Computed values

## AlInSiS in #9
DFT (r2SCAN) results
mean distance from Al to its 4 nearest neighbours: 2.405 Å
mean distance from In to its 4 nearest neighbours: 2.623 Å